{"compound": "CuLuSb2", "space_group": "P4/nmm", "method": "r2SCAN meta-GGA", "permittivity at 633 nm (ε1)": 5.8, "permittivity at 633 nm (ε2)": 16}
{"compound": "GaAsO4", "space_group": "P-421m", "method": "r2SCAN+rVV10", "computed band gap [eV]": 1.56}
{"compound": "SnSrLi2TeSe3", "space_group": "Cm", "method": "BLYP", "remark": "doubtful: it relaxed to a cell whose proportions differ from the given one's by over 8%", "volume [Å³/atom]": 30.4}
{"compound": "CuYBaS3", "space_group": "Cmcm", "system": "valence-band holes", "method": "HSE06 + SOC", "Seebeck coefficient at 600 K (doping 1e+18 per cm³) [μV/K]": 646, "Seebeck coefficient at 600 K (doping 1e+19 per cm³) [μV/K]": 449, "Seebeck coefficient at 600 K (doping 1e+20 per cm³) [μV/K]": 262, "Seebeck coefficient at 600 K (doping 1e+21 per cm³) [μV/K]": 108}
{"compound": "AlGa3NSb3", "space_group": "R3m", "method": "HSE06 hybrid DFT", "density of states within about 0.2 eV of the Fermi level [states/eV per atom]": 0.118}
{"compound": "Sc2Ba2Sb2S", "space_group": "I4/mmm", "method": "r2SCAN+rVV10", "quadrupole coupling size (Sc) [MHz]": 29.3, "highest NQR line (Sc) [MHz]": 6.13, "field gradient Vzz (Sb) [×10²¹ V/m²]": -0.80, "field gradient's asymmetry (Sb)": 0.00, "quadrupole coupling size (Sb) [MHz]": 10.6, "highest NQR line (Sb) [MHz]": 3.17}
{"compound": "InPtTe4", "space_group": "P2/m", "method": "r2SCAN+rVV10", "volume [Å³/atom]": 27.2}
{"compound": "schafarzikite (FeSb2O4)", "method": "revPBE+D3", "remark": "D3 may have made this false; in its own antiferromagnetic order", "net moment [μB/atom]": 0.00}
{"compound": "NbTaTiC3", "space_group": "P4mm", "method": "PET-OMat-S (machine-learned potential)", "remark": "without LO-TO splitting", "top optical phonon [cm-1]": 658}
{"compound": "AlW3Ta4", "space_group": "Pmmm", "method": "r2SCAN meta-GGA", "plasma frequency [eV]": 4.01, "rms Fermi velocity [×10⁵ m/s]": 4.61, "resistivity times mean free path [×10⁻¹⁶ Ω m²]": 15.2, "lowest plasma frequency [eV]": 3.30, "highest plasma frequency [eV]": 5.04, "resistivity times mean free path along best axis [×10⁻¹⁶ Ω m²]": 9.91}
{"compound": "orthorhombic CoLa2O4", "method": "r2SCAN+U", "largest atomic moment [μB]": 2.48, "magnetisation [T]": 0.00, "lead of parallel spins over the best other order [meV per magnetic atom]": -80, "experimental value": "ordered moment 2.9 μB (for Co)"}
{"compound": "Cs2Y2Bi2S", "space_group": "I4/mmm", "method": "r2SCAN+rVV10", "shear modulus [GPa]": 14.0, "Young's modulus [GPa]": 35.9, "Poisson ratio": 0.28, "density [g/cm³]": 5.49, "hydrostatic bulk modulus [GPa]": 24.9, "universal anisotropy index": 7.1}
{"compound": "FeAuSb6", "space_group": "C2/m", "method": "r2SCAN+rVV10", "mean Bader charge (Fe) [e]": -0.07, "mean Bader charge (Au) [e]": -0.68, "mean Bader charge (Sb) [e]": 0.13}
{"compound": "Ga2Po5", "space_group": "I4/m", "method": "r2SCAN+rVV10", "nearest neighbours (Ga–Po) [Å]": 2.75, "nearest neighbours (Po–Po) [Å]": 3.19}
{"compound": "Cd4TeS3", "space_group": "Pmn21", "method": "r2SCAN+rVV10", "volume [Å³/atom]": 27.2}
{"compound": "IrCs3Cl7", "space_group": "P4/mbm", "method": "r2SCAN+rVV10", "Curie Weiss temperature [K]": -13}
{"compound": "Ga2Ti6C", "space_group": "Fm-3m", "system": "ISPIN = 1", "method": "r2SCAN meta-GGA", "density [g/cm³]": 5.35, "cohesive energy [eV/atom]": 5.09, "states at Fermi level [per eV per atom]": 2.087}
{"compound": "Pd4Cu3As", "space_group": "I4/mmm", "method": "r2SCAN meta-GGA", "resistivity times mean free path along worst axis [×10⁻¹⁶ Ω m²]": 16.5}
{"compound": "L12 Pd3Fe", "space_group": "Pm-3m", "method": "r2SCAN meta-GGA", "mean linear thermal expansion at 300 K [ppm/K]": 13.1, "mean linear thermal expansion from 300 to 1000 K [ppm/K]": 13.6, "fully quasi harmonic thermal expansion at 300 K [ppm/K]": 14.5, "electrons part of thermal expansion [ppm/K]": 0.1, "mean Gruneisen parameter at 300 K": 2.57, "thermal pressure at 300 K [MPa/K]": 7.2}
{"compound": "SnNpTlBr6", "space_group": "P-31c", "method": "r2SCAN+U", "energy of formation [eV/atom]": -1.35}
{"compound": "Li2IrMg", "space_group": "I4/mmm", "method": "PET-MAD-S 1.6 (machine-learned potential)", "volume [Å³/atom]": 14.4}
{"compound": "MoTiSi2", "space_group": "C2/m", "method": "optB86b-vdW", "density of states within about 0.2 eV of the Fermi level [states/eV per atom]": 0.665, "mean Fermi velocity [10⁵ m/s]": 4.524}
{"compound": "TiC (100) covered by Ni (100)", "method": "r2SCAN+rVV10", "work of separation [J/m²]": 3.50, "shortest distance across [Å]": 1.99, "contact potential [eV]": 0.541}
{"compound": "GaPd4Mn2Sb", "space_group": "R-3m", "method": "r2SCAN meta-GGA", "largest atomic moment [μB]": 4.13, "magnetisation [T]": 0.83, "size of the spin polarisation at Fermi level [%]": 20, "lead of parallel spins over the best other order [meV per magnetic atom]": 35}